DFT results

According to r²SCAN, Rb2LiInF6 (Fm-3m) has a mean electron effective mass of 0.70 electron masses.